Calculated properties

Task: estimate the r2SCAN result for Ba2NiRhZn6 (R-3m).
Answer: unit-cell volume (hexagonal axes, Z = 3) 641.4 Å³

Q: What does PET-MAD-S 1.6 (machine-learned potential) give for chalcopyrite lithium gallium selenide?
A: The unit cell volume (16 atoms) is 374.5 Å³.

Q: What does WC give for Li10CuAgO8 (C2/m)?
A: The unit cell volume (Z = 2) is 402.9 Å³ and the volume per atom is 10.07 Å³.

Task: estimate the r²SCAN+D4 result for niobium (Nb).
Answer: unit-cell volume (2 atoms) 35.84 Å³ and volume per atom 17.92 Å³

Q: What does WC give for Ag8Cu (C2/m)?
A: The volume of the unit cell (18 atoms) is 295.0 Å³ and the volume per atom is 16.39 Å³.

Q: What does r2SCAN give for Rb3LuF6 (C2/c)?
A: The unit cell volume (80 atoms) is 1554 Å³.

Task: estimate the r2SCAN result for Fe2Co2B3P (P21/m).
Answer: unit cell volume 138.9 Å³ and number of atoms in the cell 16

Task: estimate the PET-MAD-S 1.6 (machine-learned potential) result for Ba2AgAuIn (Pmmn).
Answer: unit cell volume (Z = 2) 311.7 Å³

Q: What does PET-OMAD-S (machine-learned potential) give for LaAuCdAs2 (P3m1)?
A: The volume of the unit cell (Z = 1) is 118.8 Å³.

Q: What does SevenNet-l3i5 (machine-learned potential) give for BaGe7As12 (R-3)?
A: The conventional cell volume (hexagonal axes, Z = 3) is 1534 Å³.

Task: estimate the r2SCAN result for Hg3In2S6 (R3).
Answer: volume of the conventional unit cell (hexagonal axes, 33 atoms) 871.9 Å³

Task: estimate the LDA result for SnHfO4 (Cc).
Answer: unit cell volume 692.0 Å³, number of atoms in the cell 24 and volume per atom 28.83 Å³

Task: estimate the r²SCAN+rVV10 result for C7H5BF2O3 (P21/c).
Answer: unit cell volume 702.0 Å³, number of atoms in the cell 72 and volume per atom 9.750 Å³

Q: What does r2SCAN give for YAgCuPb (F-43m)?
A: The volume of the conventional unit cell (Z = 4) is 332.0 Å³.

Task: estimate the r2SCAN result for WMo (Cmme).
Answer: volume of the conventional unit cell 126.2 Å³ and number of formula units Z 4

Task: estimate the r²SCAN+rVV10 result for ScZrRe (I4mm).
Answer: conventional cell volume 122.0 Å³ and number of atoms in the cell 6

Task: estimate the rev-vdW-DF2 result for PtS2F2 (C2/m).
Answer: volume of the unit cell 193.4 Å³, number of atoms in the cell 10 and volume per atom 19.34 Å³

Task: estimate the r²SCAN+rVV10 result for CeAg3Br7 (Cm).
Answer: unit-cell volume (22 atoms) 698.1 Å³ and volume per atom 31.73 Å³

Task: estimate the r²SCAN+U result for CsFe2F7 (Amm2).
Answer: cell volume V (Z = 4) 621.2 Å³

Task: estimate the r2SCAN result for Cr2IrPt (Pmm2).
Answer: unit-cell volume (Z = 1) 55.88 Å³ and volume per atom 13.97 Å³

Q: What does r2SCAN give for Ca2Cu4GeAs3 (P-4m2)?
A: The volume of the unit cell is 174.2 Å³, the number of formula units Z is 1 and the volume per atom is 17.42 Å³.

Task: estimate the r2SCAN result for Ga3AlNSb3 (R3m).
Answer: volume of the unit cell (hexagonal axes, 24 atoms) 587.6 Å³ and volume per atom 24.48 Å³

Task: estimate the r2SCAN result for Fe2PdAg (P4/mmm).
Answer: unit cell volume (Z = 4) 225.1 Å³ and volume per atom 14.07 Å³

Q: What does PBEsol give for YB6 (Pm-3m)?
A: The cell volume (7 atoms) is 67.67 Å³.

Q: What does PBEsol give for CaMgC2N4 (R-3m)?
A: The unit cell volume (hexagonal axes) is 300.8 Å³, the number of atoms in the cell is 24 and the volume per atom is 12.53 Å³.

Q: What does PBEsol give for Hf2TiP2O (I4/mmm)?
A: The cell volume V is 185.0 Å³ and the number of formula units Z is 2.

Task: estimate the r²SCAN+U result for Ba8Mn8O21 (Pm).
Answer: volume of the unit cell (Z = 1) 526.9 Å³

Q: What does r2SCAN give for Zr2VC3 (P-3m1)?
A: The cell volume V (6 atoms) is 69.74 Å³.

Q: What does PBEsol give for YSc2N3 (I4/mmm)?
A: The conventional cell volume (12 atoms) is 147.5 Å³ and the volume per atom is 12.29 Å³.

Q: What does HSE06 give for Pt2PdGe (Fmmm)?
A: The unit-cell volume is 478.8 Å³, the number of formula units Z is 8 and the volume per atom is 14.96 Å³.

Task: estimate the MACE-MPA-0 (machine-learned potential) result for TiNi5Cu10 (Cmmm).
Answer: cell volume V 380.5 Å³, number of formula units Z 2 and volume per atom 11.89 Å³

Q: What does r2SCAN give for NaCaMnO4 (Fdd2)?
A: The unit cell volume is 764.4 Å³ and the number of atoms in the cell is 56.